PBEsol+DMFT predicts that TiTaAlC (P63mc) has an electronic heat capacity coefficient γ of 2.820 mJ/(mol K²).

PBEsol+DMFT gives a C4 Fe1 Sc3(010) slab (Immm, no. 71) (film 6.5 angstroms in thickness) an electronic heat capacity coefficient γ of 26.944 mJ/(mol K²).

PBEsol+DMFT gives Cu1 Hf4 Mn1 (P4/mmm, no. 123) an electronic heat capacity coefficient γ of 32.502 mJ/(mol K²).

PBEsol+DMFT gives an Er1 Fe2 Si2(100) slab (I4/mmm, no. 139) (film 7.8 angstroms in thickness) an electronic heat capacity coefficient γ of 49.980 mJ/(mol K²).

PBEsol+DMFT predicts that Al3 Co2 Fe2 Si1 (P4/mmm, no. 123) (under uniaxial strain of +1% in the [001] direction) has an electronic heat capacity coefficient γ of 30.144 mJ/(mol K²).

PBEsol+DMFT gives Ru1 Si1 (Cmcm, no. 63) an electronic heat capacity coefficient γ of 4.204 mJ/(mol K²).

PBEsol+DMFT predicts that S2 Se2 Sn1 Ti1 (P-3m1, no. 164) has an electronic heat capacity coefficient γ of 1.344 mJ/(mol K²).

PBEsol+DMFT gives Al1 Fe1 (Imma, no. 74) an electronic heat capacity coefficient γ of 24.12 mJ/(mol K²).

PBEsol+DMFT predicts that Ni5S8 (C2/m) has an electronic heat capacity coefficient γ of 23.45 mJ/(mol K²).

PBEsol+DMFT predicts that C1 Ti2 (P-3m1, no. 164) has an electronic heat capacity coefficient γ of 4.665 mJ/(mol K²).

PBEsol+DMFT predicts that Co10 Cu2 Mo1 W3 (P4/mmm, no. 123) (external pressure of 5 GPa) has an electronic heat capacity coefficient γ of 53.26 mJ/(mol K²).

PBEsol+DMFT predicts that Co5 Ge4 Ni1 Pt2 (Fmm2, no. 42) has an electronic heat capacity coefficient γ of 69.76 mJ/(mol K²).